Compound, Space group, System, Theory, Remark, Result
RhAlCl6, C2, -, DFT (LDA), -, lowest optical phonon at the zone centre (negative if imaginary) 120.5 cm⁻¹
SrIrZn2, R3m, "under biaxial strain of -4.5% in the (0001) plane, other dimensions fixed", HSE12s, -, lowest optical phonon at the zone centre (negative if imaginary) 56.52 cm⁻¹
Cs3KRb2Au3Cl3, Cm, -, DFT-r2SCAN, -, lowest optical phonon at the zone centre (negative if imaginary) 29.15 cm⁻¹; mean electronic relative permittivity 2.974; long-wavelength refractive index (mean over directions) 1.724
Cd6SeS3Te2, C2, -, DFT-r2SCAN, -, lowest optical phonon at the zone centre (negative if imaginary) 36.67 cm⁻¹
Ni4Ag4Ge, I4/mmm, -, MACE-MPA-0 (machine-learned potential), -, lowest optical phonon at the zone centre (negative if imaginary) 60.07 cm⁻¹
ZnCrF6, R-3, +1.2% uniaxial strain along [0001], MACE-MPA-0 (machine-learned potential), -, lowest optical phonon at the zone centre (negative if imaginary) 96.59 cm⁻¹
ordered Mg0.5Cd0.5Te, P-4m2, -, DFT-PBEsol, -, lowest optical phonon at the zone centre (negative if imaginary) 42.58 cm⁻¹; mean lattice thermal conductivity at 300 K 5.159 W/(m K); lattice thermal conductivity across the c axis at 300 K 5.287 W/(m K); lattice thermal conductivity along the c axis at 300 K 4.902 W/(m K); mean lattice thermal conductivity at 300 K with a single isotope of each element 5.258 W/(m K)
Sr2Cu, Pnnm, -, MACE-MPA-0 (machine-learned potential), -, lowest optical phonon at the zone centre (negative if imaginary) 42.34 cm⁻¹
Rb2TeBr4, I4/mmm, cell parameters taken from Rb2SeBr4, DFT-HSE06, -, lowest optical phonon at the zone centre (negative if imaginary) 27.27 cm⁻¹
orthorhombic tantalum(V) nitride, -, (010) plane strained biaxially by +1.5%, DFT-PBEsol, -, lowest optical phonon at the zone centre (negative if imaginary) 83.29 cm⁻¹; mean lattice thermal conductivity at 300 K 10.54 W/(m K); mean lattice thermal conductivity at 300 K with a single isotope of each element 10.55 W/(m K)
Ag2CdZrS4, I-42m, (100) plane strained biaxially by -1%, DFT-r2SCAN, -, lowest optical phonon at the zone centre (negative if imaginary) 35.04 cm⁻¹
MgTiRhTl, F-43m, -, DFT-PBEsol, -, lowest optical phonon at the zone centre (negative if imaginary) 143.7 cm⁻¹; birefringence (extraordinary less ordinary index) 0.000
MgZrCuAg, F-43m, -, EAM (force field), -, lowest optical phonon at the zone centre (negative if imaginary) 141.2 cm⁻¹
rocksalt tin monoselenide, Fm-3m, "-4.5% uniaxial deformation along [111], cell otherwise fixed", optPBE-vdW, -, lowest optical phonon at the zone centre (negative if imaginary) 13.93 cm⁻¹
In6P4SbAs, Cm, "+3% biaxial strain in the (010) plane, other dimensions held", DFT-r2SCAN, -, lowest optical phonon at the zone centre (negative if imaginary) 40.16 cm⁻¹
WMnFeAl, F-43m, -, DFT-r2SCAN, -, lowest optical phonon at the zone centre (negative if imaginary) 192.8 cm⁻¹
Mo3Pd5, Pmm2, -, EAM (force field), -, lowest optical phonon at the zone centre (negative if imaginary) 61.24 cm⁻¹
dhcp palladium, -, -1.6% uniaxial deformation along [11-20], DFT-PBEsol, -, lowest optical phonon at the zone centre (negative if imaginary) 52.94 cm⁻¹
GaIn4As3P2, R3m, -, PET-OMat-S (machine-learned potential), -, lowest optical phonon at the zone centre (negative if imaginary) 33.79 cm⁻¹
BiAlPAs, P-4m2, on the lattice of TlAlPAs, DFT (LDA), -, lowest optical phonon at the zone centre (negative if imaginary) -86.26 cm⁻¹
FeSi-type RuSi, P213, "-3% biaxial strain in the (111) plane, other dimensions held", DFT-r2SCAN, -, lowest optical phonon at the zone centre (negative if imaginary) 176.5 cm⁻¹
MgCdSn2P2As2, P1, -, PET-OMat-S (machine-learned potential), -, lowest optical phonon at the zone centre (negative if imaginary) 57.45 cm⁻¹
SrV2O6 (strontium metavanadate), C2/m, (010) plane strained biaxially by +2.4%, r²SCAN+D3(BJ), -, lowest optical phonon at the zone centre (negative if imaginary) 82.16 cm⁻¹; mean electronic relative permittivity 4.426; long-wavelength refractive index (mean over directions) 2.104
Y3Te2Se, P-3m1, -, DFT (LDA), -, lowest optical phonon at the zone centre (negative if imaginary) 92.41 cm⁻¹
InAl6Sb3As4, C2/m, pressurized to 2 GPa, DFT-r2SCAN, -, lowest optical phonon at the zone centre (negative if imaginary) 47.58 cm⁻¹
BaGeF, R-3m, -, SevenNet-0 (machine-learned potential), -, lowest optical phonon at the zone centre (negative if imaginary) 53.10 cm⁻¹
Sr2CuZn, R3m, +1.2% uniaxial deformation along [11-20], DFT-PBEsol, -, lowest optical phonon at the zone centre (negative if imaginary) 67.31 cm⁻¹
Au4Co3, I4/mmm, -, SevenNet-l3i5 (machine-learned potential), -, lowest optical phonon at the zone centre (negative if imaginary) 25.65 cm⁻¹
Al4NPAs2, P-4m2, -, MACE-MPA-0 (machine-learned potential), doubtful: it relaxed to a cell whose proportions differ from the given one's by over 8%, lowest optical phonon at the zone centre (negative if imaginary) 78.52 cm⁻¹
TiNb2Mo3, Cmmm, -, PET-OMat-S (machine-learned potential), -, lowest optical phonon at the zone centre (negative if imaginary) 56.28 cm⁻¹
pyrite-type GeN2, Pa-3, -, AM05, -, lowest optical phonon at the zone centre (negative if imaginary) 217.1 cm⁻¹; mean electronic relative permittivity 7.374; long-wavelength refractive index (mean over directions) 2.716; birefringence (extraordinary less ordinary index) 0.000
B2PN, I-42d, -, DFT-PBEsol, -, lowest optical phonon at the zone centre (negative if imaginary) 391.2 cm⁻¹; mean electronic relative permittivity 7.864; mean linear thermal expansion coefficient at 300 K 2.632 10⁻⁶/K; thermal expansion coefficient across the c axis at 300 K 2.565 10⁻⁶/K; thermal expansion coefficient along the c axis at 300 K 2.766 10⁻⁶/K; mean Grüneisen parameter at 300 K 0.789